DFT results

[r2SCAN with HSE06 band edges] Cd3O2S (Cc, monoclinic), substitutional Mn impurity at the Cd site, site 4a at 0.06 0.23 0.51: number of unpaired electrons in the +3 charge state = 2, number of unpaired electrons in the +2 charge state = 3, number of unpaired electrons in the +1 charge state = 4, number of unpaired electrons in the 0 charge state = 5
[r2SCAN with HSE06 band edges] BaCu2Se2 (Pnma, orthorhombic), substitutional La impurity at the Ba site (remark: further charges may be stable): number of unpaired electrons in the +1 charge state = 0.00, number of unpaired electrons in the 0 charge state = 1
[r2SCAN with HSE06 band edges] orthorhombic perovskite PrInO3, O vacancy defect, site 8d at 0.2 0.56 0.69 (remark: further charges may be stable): number of unpaired electrons in the +2 charge state = 0.00, number of unpaired electrons in the +1 charge state = 1, number of unpaired electrons in the 0 charge state = 0.00
[r2SCAN with HSE06 band edges] Sr(SCN)2 (C2/c), Sr vacancy (remark: further charges may be stable): number of unpaired electrons in the 0 charge state = 0.00, number of unpaired electrons in the -1 charge state = 1, number of unpaired electrons in the -2 charge state = 0.00
[r2SCAN with HSE06 band edges] Cu2InAlS4 (I-4), Si on Al's site (remark: further charges may be stable): number of unpaired electrons in the +1 charge state = 0.00, number of unpaired electrons in the 0 charge state = 1
[r2SCAN with HSE06 band edges] In6WO12 (R-3), W on In's site (remark: further charges may be stable): number of unpaired electrons in the +3 charge state = 0.00, number of unpaired electrons in the +2 charge state = 1
[r2SCAN with HSE06 band edges] GaGeO3 (P-31m), O vacancy: number of unpaired electrons in the +2 charge state = 0.00, number of unpaired electrons in the +1 charge state = 1, number of unpaired electrons in the 0 charge state = 0.00
[r2SCAN with HSE06 band edges] YIrF6 (R-3), O on F's site (remark: further charges may be stable): number of unpaired electrons in the 0 charge state = 1, number of unpaired electrons in the -1 charge state = 0.00
[r2SCAN with HSE06 band edges] ordered ZnSe0.5S0.5 (R3m, rhombohedral), Zn vacancy defect, site 3a at 0 0 0.49: number of unpaired electrons in the -1 charge state = 1, number of unpaired electrons in the -2 charge state = 0.00
[r2SCAN with HSE06 band edges] Ba3SrSb2O9 (P-1, triclinic), substitutional La impurity at the Ba site, site 2i at 0.01 1.0 0.25: number of unpaired electrons in the +1 charge state = 0.00, number of unpaired electrons in the 0 charge state = 1, number of unpaired electrons in the -1 charge state = 0.00
[r2SCAN with HSE06 band edges] Cu2BeSnS4 (I-42m, tetragonal), Sn-on-Cu antisite (remark: further charges may be stable): number of unpaired electrons in the +3 charge state = 0.00, number of unpaired electrons in the +2 charge state = 1, number of unpaired electrons in the +1 charge state = 0.00
[r2SCAN with HSE06 band edges] Li8Nb2O9 (P-1, triclinic), Nb-on-Li antisite, site 2i at 0.29 0.63 0.05 (remark: further charges may be stable): number of unpaired electrons in the -2 charge state = 0.00
[r2SCAN with HSE06 band edges] wolframite-type MgMoO4, substitutional N impurity at the O site, site 4g at 0.24 0.12 0.6 (remark: further charges may be stable): number of unpaired electrons in the +3 charge state = 0.00, number of unpaired electrons in the +2 charge state = 1, number of unpaired electrons in the -1 charge state = 0.00
[r2SCAN with HSE06 band edges] Sr3InRhO6 (R-3c, rhombohedral), substitutional Mg impurity at the In site (remark: further charges may be stable): number of unpaired electrons in the 0 charge state = 1, number of unpaired electrons in the -1 charge state = 0.00
[r2SCAN with HSE06 band edges] Sr2TiO(PO4)2 (Cc, monoclinic), Ti vacancy defect: number of unpaired electrons in the +4 charge state = 0.00, number of unpaired electrons in the +3 charge state = 1, number of unpaired electrons in the +1 charge state = 1, number of unpaired electrons in the -1 charge state = 1, number of unpaired electrons in the -2 charge state = 0.00
[r2SCAN+rVV10 with HSE06 band edges] ordered W0.5Mo0.5Se2 (P-6m2, hexagonal), W vacancy defect: number of unpaired electrons in the 0 charge state = 2, number of unpaired electrons in the -1 charge state = 3, number of unpaired electrons in the -2 charge state = 0.00
[r2SCAN+rVV10 with HSE06 band edges] orthorhombic SiP (Cmc2_1, orthorhombic), substitutional O impurity at the P site, site 4a at 0 0.11 0.35: number of unpaired electrons in the +1 charge state = 0.00, number of unpaired electrons in the 0 charge state = 1, number of unpaired electrons in the -1 charge state = 0.00
[r2SCAN with HSE06 band edges] ordered Mg0.75Zn0.25O (Cmmm, orthorhombic), O vacancy defect, site 4h at 0.25 0 0.5 (remark: further charges may be stable): number of unpaired electrons in the +2 charge state = 0.00, number of unpaired electrons in the +1 charge state = 1, number of unpaired electrons in the 0 charge state = 0.00
[r2SCAN with HSE06 band edges] InGa3N4 (P3m1), Mg on In's site (remark: further charges may be stable): number of unpaired electrons in the 0 charge state = 1, number of unpaired electrons in the -1 charge state = 0.00
[r2SCAN with HSE06 band edges] monoclinic ZrO2, Ru interstitial (remark: further charges may be stable): number of unpaired electrons in the +4 charge state = 2, number of unpaired electrons in the +3 charge state = 1, number of unpaired electrons in the +2 charge state = 0.00, number of unpaired electrons in the +1 charge state = 1, number of unpaired electrons in the 0 charge state = 0.00, number of unpaired electrons in the -2 charge state = 0.00
[r2SCAN with HSE06 band edges] Sr2BiV3O11 (P-1, triclinic), substitutional Mn impurity at the vanadium site, site 2i at 0.14 0.11 0.84: number of unpaired electrons in the +2 charge state = 0.00, number of unpaired electrons in the +1 charge state = 1, number of unpaired electrons in the 0 charge state = 2, number of unpaired electrons in the -1 charge state = 3, number of unpaired electrons in the -2 charge state = 4
[r2SCAN+rVV10 with HSE06 band edges] 1T-HfS2 (P-3m1, trigonal), substitutional Ta impurity at the Hf site: number of unpaired electrons in the +1 charge state = 0.00, number of unpaired electrons in the 0 charge state = 1
[r2SCAN with HSE06 band edges] low clinoenstatite MgSiO3, O vacancy defect, site 4e at 0.39 0.22 0.51 (remark: further charges may be stable): number of unpaired electrons in the +2 charge state = 0.00, number of unpaired electrons in the 0 charge state = 0.00, number of unpaired electrons in the -1 charge state = 1
[r2SCAN with HSE06 band edges] PbSb2O6-type CaSb2O6 (P-31m, trigonal), substitutional Fe impurity at the Sb site (remark: further charges may be stable): number of unpaired electrons in the +1 charge state = 4, number of unpaired electrons in the 0 charge state = 3, number of unpaired electrons in the -2 charge state = 5
[r2SCAN+rVV10 with HSE06 band edges] CaMg2Bi2 (P-3m1, trigonal), substitutional O impurity at the Bi site: number of unpaired electrons in the +1 charge state = 0.00, number of unpaired electrons in the 0 charge state = 1, number of unpaired electrons in the -1 charge state = 0.00
[r2SCAN with HSE06 band edges] Ba4La3F17 (P1, triclinic), substitutional Zr impurity at the La site, site 1a at 0.2 0.89 0.35: number of unpaired electrons in the +1 charge state = 0.00, number of unpaired electrons in the 0 charge state = 1, number of unpaired electrons in the -1 charge state = 0.00, number of unpaired electrons in the -2 charge state = 1
[r2SCAN with HSE06 band edges] sinoite (Si2ON2), substitutional Rh impurity at the Si site: number of unpaired electrons in the +1 charge state = 0.00, number of unpaired electrons in the 0 charge state = 1, number of unpaired electrons in the -1 charge state = 0.00, number of unpaired electrons in the -2 charge state = 1, number of unpaired electrons in the -3 charge state = 2
[r2SCAN+rVV10 with HSE06 band edges] CsAgO (I4/mmm), Cs vacancy (remark: further charges may be stable): number of unpaired electrons in the 0 charge state = 1, number of unpaired electrons in the -1 charge state = 0.00
[r2SCAN+rVV10 with HSE06 band edges] CdAs2 (I4_122, tetragonal), substitutional Ge impurity at the As site: number of unpaired electrons in the 0 charge state = 1, number of unpaired electrons in the -1 charge state = 0.00
[r2SCAN+rVV10 with HSE06 band edges] Cu(C4H4N2)(SCN) (P2_1, monoclinic), N vacancy defect, site 2a at 0.13 0.93 0.42: number of unpaired electrons in the 0 charge state = 1, number of unpaired electrons in the -1 charge state = 0.00
[r2SCAN with HSE06 band edges] CaSc2TiO6 (R3, rhombohedral), substitutional N impurity at the O site, site 9b at 0.02 0.33 0.12: number of unpaired electrons in the +3 charge state = 0.00, number of unpaired electrons in the +2 charge state = 1, number of unpaired electrons in the +1 charge state = 0.00, number of unpaired electrons in the 0 charge state = 1, number of unpaired electrons in the -1 charge state = 0.00
[r2SCAN with HSE06 band edges] Dy2ZnS4 (Pnma, orthorhombic), substitutional N impurity at the S site, site 4c at 0.41 0.25 0.27: number of unpaired electrons in the +2 charge state = 1, number of unpaired electrons in the +1 charge state = 0.00, number of unpaired electrons in the -1 charge state = 0.00